Computed values

DFT (r2SCAN) predicts that AlBe₄Np₂Si₃ (space group No. 115) has a reflectance trough wavelength of 510 nm and a reflectivity at the dip of 46 %. r2SCAN+rVV10 predicts that Ba₆AsP₂ (space group No. 12) has a layer thickness z_max − z_min from atomic coordinates of 3.49 Å, a bulk interlayer spacing of 7.75 Å and a shortest interatomic distance between layers of 4.99 Å. DFT (r2SCAN) predicts that AgAu5Ge (space group P4/mmm) has a density of states at the Fermi level of 0.28 per eV per atom. r2SCAN+rVV10 predicts that Sn replacing Bi (Sn_Bi) (3-fold site) in TiBi₂CaO₆ (space group No. 146) (1 in 6) (remark: doubtful: it includes the strain energy of another functional's geometry) has a substitution energy E_sub of 0.33 eV. r2SCAN+rVV10 gives Sc2SbTe3 (space group C2/m) (remark: the magnetic order is undecided) a magnetic moment per atom of 0.00 μB per atom. DFT (LDA) gives WNb₂SiGe (space group No. 26) a formation energy of -0.39 eV/atom. DFT (r2SCAN) predicts that NZP-type SrTi₄P₆O₂₄ has a mean Bader charge on strontium atoms of 1.72 e, a mean Bader charge on titanium atoms of 2.47 e, a mean Bader charge on phosphorus atoms of 3.91 e and a mean Bader charge on oxygen atoms of -1.46 e. r2SCAN with spin–orbit coupling predicts that BiAg₃Se₃ (space group No. 148) has a r2SCAN band gap with spin-orbit coupling of 0.77 eV. DFT (r2SCAN) predicts that OsIn₃K₃O₈ (space group No. 166) has a density of states effective mass for electrons of 6.6 m_0, a N_c at 300 K of 4.2e+20 cm⁻³, a separation between the lowest conduction band and the next one of the same spin of 0.06 eV, a m_h* of 9.0 m_0, a valence-band density-of-states effective mass of 11 m_0 and an effective DOS N_v (T = 300 K) of 9.1e+20 cm⁻³. DFT (r2SCAN) gives the (101) surface of Zr9S2 (space group I41/amd) (ending in S (out of ZrS2) over Zr, Zr, 3 Zr, Zr, 2 Zr, Zr2S2, Zr, 6 Zr, Zr, Zr2S2, 2 Zr, Zr, 3 Zr, Zr, Zr, ZrS2 and 2 Zr) a work function φ of 3.42 eV. BLYP predicts that WMnO₄ (space group No. 13) (remark: the highest of several in any direction) has a long-wavelength LO phonon frequency ω_LO of 780 1/cm. r2SCAN+rVV10 gives C₂₈H₃₈Br₂Cu₂N₂P₂PtS₂ (space group No. 2) a band-gap shift per unit pressure of 1.7 meV/GPa, a calculated band gap volume deformation potential of -0.02 eV, a calculated volume deformation potential of the minimum direct band gap of 0.87 eV and a bulk modulus of elasticity of 10.0 GPa. DFT (r2SCAN) predicts that AlRu₃Sc₄ (space group No. 123) has a Sc–Ru nearest-neighbor distance of 2.76 Å and a Sc–Al nearest-neighbor distance of 2.86 Å. DFT (r2SCAN) predicts that AgGaCr4S8 (space group F-43m) (remark: without LO-TO splitting) has a highest optical phonon frequency at Γ of 402 1/cm. r2SCAN+rVV10 shifted to the HSE06 gap gives Sc₃Ag₂CsSe₆ (space group No. 12) a zero-frequency electronic refractive index of 2.69, an optical dielectric constant of 7.23, a refractive index at a wavelength of 589 nm of 3.10, a long-wavelength refractive-index anisotropy of 0.070, a birefringence at a wavelength of 589 nm of 0.092 and a photon energy hν at the 1 per micron onset of direct absorption of 2.35 eV. DFT (r2SCAN) predicts that Al₃Ag₂Ba (space group No. 191) has a plasma frequency ω_p of 5.02 eV, an rms Fermi velocity ⟨v_F²⟩^(1/2) of 8.04 ×10⁵ m/s, a ρλ of 16.4 ×10⁻¹⁶ Ω m², a lowest Drude plasma frequency of 4.93 eV, a largest intraband plasma frequency of 5.20 eV and a product of resistivity and electron mean free path along the most favourable axis of 16.1 ×10⁻¹⁶ Ω m².